compound & space group & theory & result \\
\hline
HfZrO$_{4}$ (HZO) & #4 & r²SCAN & cell volume V 140.0 Å³; number of atoms in the cell 12 \\
CsZnBr$_{3}$ & #12 & r²SCAN & cell volume V (20 atoms) 726.0 Å³ \\
KSrP & #129 & HSE & cell volume V (Z = 2) 216.0 Å³ \\
LuBeF$_{5}$ & #85 & r²SCAN & cell volume V (14 atoms) 190.0 Å³ \\
Ru$_{4}$Cu & #87 & GGA-PBEsol & cell volume V (Z = 2) 130.7 Å³; volume per atom 13.07 Å³ \\
ilmenite-type calcium stannate & - & r²SCAN & cell volume V (hexagonal axes) 401.1 Å³; number of formula units Z 6 \\
Co2PdPtNi8 & C2/m & PET-OMat-S (machine-learned potential) & cell volume V 279.5 Å³; number of atoms in the cell 24; volume per atom 11.65 Å³ \\
Sr$_{2}$Pd$_{2}$Ag & #71 & MACE-MPA-0 (machine-learned potential) & cell volume V 253.0 Å³; number of atoms in the cell 10 \\
Mg2SSe & P3m1 & CHGNet 0.3.0+D3(BJ) (machine-learned potential) & cell volume V 191.6 Å³; number of atoms in the cell 8 \\
smithsonite (ZnCO3) & R-3c & PBE0 & cell volume V (hexagonal axes) 283.5 Å³; number of formula units Z 6 \\
LuZr$_{3}$In$_{2}$ & #164 & optB88-vdW & cell volume V 139.4 Å³; number of atoms in the cell 6 \\
Ni$_{6}$Se & #166 & r²SCAN & cell volume V (hexagonal axes) 234.0 Å³; number of formula units Z 3 \\
La3InS6 & P21212 & r²SCAN & cell volume V 974.4 Å³; number of atoms in the cell 40 \\
PbMgSn$_{2}$SeS$_{3}$ & #8 & PET-OMat-S (machine-learned potential) & cell volume V (Z = 2) 401.2 Å³; volume per atom 25.07 Å³ \\
wurtzite beryllium telluride & #186 & PET-OMat-S (machine-learned potential) & cell volume V (4 atoms) 90.95 Å³ \\
SnMgSe2 & R-3m & GGA-PBE & cell volume V (hexagonal axes) 295.6 Å³; number of atoms in the cell 12 \\
Ta2NbIrNi2 & I4mm & r²SCAN & cell volume V 353.1 Å³; number of formula units Z 4 \\
half-Heusler TiIrSb & - & PET-OMAD-S (machine-learned potential) & cell volume V (12 atoms) 229.1 Å³ \\
K2Hf(BO3)2 & P-3 & r²SCAN & cell volume V 454.7 Å³; number of atoms in the cell 33 \\
SrSnGeO$_{5}$ & #15 & r2SCAN+rVV10 & cell volume V 428.2 Å³; number of formula units Z 4; volume per atom 13.38 Å³ \\
Rb$_{5}$Mn$_{3}$F$_{14}$ & #139 & r2SCAN+U & cell volume V (44 atoms) 774.4 Å³ \\
C$_{6}$Br$_{6}$ & #14 & HSE06+D3(BJ) & cell volume V (Z = 2) 518.5 Å³ \\
Zr3Se4Te2 & P-3m1 & r2SCAN+rVV10 & cell volume V 246.7 Å³; number of formula units Z 1 \\
MgNb$_{2}$C & #8 & HSE & cell volume V 126.4 Å³; number of atoms in the cell 8 \\